Calculated properties

We ran DFT-r2SCAN on triclinic Tl6OsF12 (P-1, #2) and found that its average partial charge on thallium by Bader partitioning is 1.03 e, its average partial charge on osmium by Bader partitioning is 2.38 e and its average partial charge on fluorine by Bader partitioning is -0.71 e.
We ran r2SCAN with HSE06 band edges on NiSi2 on a Si(111) substrate, with segregated B (remark: this method failed its lab check) and found that its Schottky barrier Φn is 1.03 eV and its Schottky barrier Φp is 0.09 eV.
When TiS3 (P21/m) (+4.5% shear strain between [010] and [001]) is calculated with GLLB-SC, the computed direct band gap is 0.713 eV. Experimentally, unstrained TiS3 (P21/m) has a band gap of 1.3 eV.
When Li2GaBS4 (I-4) is calculated with DFT-r2SCAN, the hole eff. mass (directional harmonic avg.) is 0.579 mₑ.
When LiNbCoAl (F-43m) is calculated with DFT-r2SCAN, the formation energy relative to the convex hull is 25 meV/atom, the E_coh per atom is 4.39 eV/atom and the ρ is 5.95 g/cm^3.
We ran DFT-HSE06 on delafossite PdCrO2 and found that its elastic tensor component C33 is 571 GPa, its elastic tensor component C44 is 52.9 GPa and its elastic tensor component C66 is 83.0 GPa.
We ran DFT-PBEsol on monoclinic MgHg2Zn2Te5 (C2, #5) (remark: doubtful: it relaxed to a cell whose proportions differ from the given one's by over 8%) and found that its computed bandgap is 0.33 eV.
When FeSi-type OsSi (P213) is calculated with vdW-DF-cx, the formation enthalpy is -0.36 eV/atom. In the lab, OsSi (P213) shows a formation enthalpy of -65.2 kJ/mol, or -0.338 eV/atom (298 K).
We ran DFT-HSE06 on N on O's site next to interstitial H in hexagonal La2O3 (P-3m1) and found that its metastable transition level ε(-/2-) measured from the VBM is 3.26 eV and its metastable transition level ε(-/2-) measured down from the CBM is 2.05 eV.
When orthorhombic Ca6PtAg (Amm2, #38) (under uniaxial strain of +1.5% in the [010] direction) is calculated with DFT-r2SCAN, the lowest zone-centre optic mode frequency (negative when imaginary) is 56.31 cm⁻¹.
When the cubic Cu(100)/tetragonal Ba2CaWO6(001) interface is calculated with r2SCAN+rVV10 (remark: this method failed a lab check: work of separation), the W_sep is 1.14 J/m2.
We ran DFT-r2SCAN on Sc3NiGa2Al3 (P-62m) and found that its shear modulus is 82.5 GPa, its modulus of elasticity is 196 GPa, its Poisson's ratio ν is 0.19, its ρ is 4.49 g/cm^3, its bulk modulus is 105 GPa and its universal anisotropy is 0.22.
We ran DFT-PBEsol on CaCoMnGe2 (I-4m2) (+1.5% biaxial strain in the (001) plane, other dimensions held) and found that its average nearest-neighbor distance is 2.523 Å, its shortest bond length from Co to its first coordination sphere is 2.375 Å and its maximum first-shell bond length around cobalt is 2.375 Å.
When cubic NiPtCuIn (F-43m, #216) is calculated with DFT-r2SCAN, the Ni 3d partial density of states at the Fermi level per eV per Ni atom is 0.92, the Pt 5d partial density of states at the Fermi level per eV per Pt atom is 0.35, the Cu 3d partial density of states at the Fermi level per eV per Cu atom is 0.12, the In 5s partial density of states at the Fermi level per eV per In atom is 0.053 and the In 5p partial density of states at the Fermi level per eV per In atom is 0.38.
When amorphous Si30.6Sr10.5Al2.6O18N38.3 is calculated with r2SCAN+rVV10 (remark: a learned potential made the glass; this method failed its lab check; its conductivities tend to be low), the kAF (T = 100 K) is 0.355 W m⁻¹ K⁻¹, the kAF (T = 150 K) is 0.530 W m⁻¹ K⁻¹, the kAF (T = 200 K) is 0.661 W m⁻¹ K⁻¹, the kAF (T = 250 K) is 0.760 W m⁻¹ K⁻¹, the kAF (T = 400 K) is 0.936 W m⁻¹ K⁻¹ and the kAF (T = 500 K) is 0.998 W m⁻¹ K⁻¹.
When tetragonal Rb2KCaF5 (P4/mmm, #123) is calculated with DFT-HSE06, the computed bandgap is 7.40 eV.